- Ag1 La2 Y2 [I4/mmm]: r2SCAN meta-GGA electron count per formula unit in the interstitial region 0.10
- Mg5 Sr2 Zn12 [R3̄m]: r2SCAN meta-GGA electron count per formula unit in the interstitial region 0.05
- As1 Ba5 Sn2 [I4/mcm]: r2SCAN meta-GGA electron count per formula unit in the interstitial region 0.17
- As1 Ba8 Pd3 [R3̄m]: r2SCAN+rVV10 electron count per formula unit in the interstitial region 0.09
- Ca1 Mg4 [Immm]: r2SCAN meta-GGA electron count per formula unit in the interstitial region 0.33
- Ca6 Ga1 Si2 [Immm]: r2SCAN meta-GGA electron count per formula unit in the interstitial region 0.59
- Sc7 Y3 [C2/m]: r2SCAN meta-GGA electron count per formula unit in the interstitial region 0.25
- Ca2 La1 [Cm]: r2SCAN meta-GGA electron count per formula unit in the interstitial region 0.37
- Y12Ni6Zn [Im-3]: r2SCAN meta-GGA electron count per formula unit in the interstitial region 1.36
- Ag2 C1 Y6 [P2₁/c]: r2SCAN meta-GGA electron count per formula unit in the interstitial region 0.61
- Ba7 La1 Rh3 [R3m]: r2SCAN+rVV10 electron count per formula unit in the interstitial region 0.36
- Ge2 Sr1 Y2 [P4/mbm]: r2SCAN meta-GGA electron count per formula unit in the interstitial region 0.07